DFT results

Compound, Symmetry, Method, Result
Ag2SiF7, C2/c, r2SCAN+rVV10, log moment slope with log volume -0.15; hydrostatic bulk modulus 54.6 GPa
ScCu3Al2, P6/mmm, DFT (r2SCAN), density 5.42 g/cm³; cohesive energy 4.16 eV/atom; states at Fermi level 0.437 per eV per atom